With r2SCAN+D3(BJ)-ATM, we obtain for HgMoO4 (C2/c) a ΔE<sub>f</sub> of -1.59 eV per atom.
With r²SCAN, we obtain for the ordered VW<sub>0.5</sub>Mo<sub>0.5</sub>(311) surface (F-43m) an E<sub>surf</sub> of 3.39 J m-2.
Calculations on Sb-121 Moessbauer spectrometry of Y<sub>6</sub>SbTe<sub>5</sub> (C2/m) with r2SCAN+rVV10 yield an antimony isomer shift referenced to InSb of 1.82 mm/s, an eQV_zz(Sb) of -0.24 mm/s, a V<sub>zz</sub> at the Sb nucleus of 0.55 ×10²¹ V/m² and a Sb quadrupolar asymmetry parameter η<sub>Q</sub> of 0.63.
With r²SCAN, we obtain for SrBe<sub>3</sub>O<sub>4</sub> (P-62c) (absolute temperature 300 K) a third-order force as a percentage of the second-order force for classical thermal displacements of 13, a four-phonon scattering as a percentage of all scattering of heat-carrying phonons of 7 and a percentage contribution of tunneling to thermal conductivity of 5.
With r²SCAN, we obtain for Y<sub>2</sub>Ru<sub>2</sub>Al (Cmce) a perceptual lightness L* of 77, a CIE 1976 a* coordinate of 2, a b* coordinate in CIELAB colour space of -1 and a chroma in the CIE L*a*b* colour space of 3.
With r²SCAN, we obtain for Ba<sub>2</sub>SrIrO<sub>6</sub> (C2/m) (absolute temperature 300 K) a lattice thermal conductivity (κ<sub>l</sub>) along [100] of 1.1 W/m·K, a lattice thermal conductivity κ<sub>l</sub> in the b direction of 1.0 W/m·K and a c-axis phonon thermal conductivity k<sub>ph</sub> of 1.1 W/m·K.
Calculations on Y<sub>3</sub>CuAg (Cmcm) with r²SCAN yield a V<sub>zz</sub> at the Cu nucleus of -0.35 ×10²¹ V/m², a Cu quadrupolar asymmetry parameter η<sub>Q</sub> of 0.16, a Cu quadrupolar coupling constant C<sub>Q</sub> (absolute value) of 1.86 MHz, a highest pure quadrupole resonance frequency of copper of 0.933 MHz, a V<sub>zz</sub> at the Ag nucleus of -0.37 ×10²¹ V/m² and an Ag quadrupolar asymmetry parameter η<sub>Q</sub> of 0.15.
Calculations on Ba<sub>2</sub>MgS<sub>3</sub> (Pnma) with an estimate of Ce³⁺'s light (r2SCAN+U ΔSCF and a learned potential's force constants) yield an estimated Stokes shift for trivalent cerium of 0.15 eV and an estimated FWHM of each of the two Ce³⁺ emission bands at 300 K of 152 meV.